Computed values

| formula | space group | functional | computed band-gap energy [eV] |
|---|---|---|---|
| HfCuGaGe | P4/nmm | r²SCAN | 0.0 |
| In₃Ga₃Al₄P₆Sb₄ | Cm, No. 8 | r²SCAN | 0.0 |
| Y₃O | P6₃22, No. 182 | HSE06 | 0.0 |
| Be₂RuH₆ | Fm-3m, No. 225 | DD-PBE0 | 3.3 |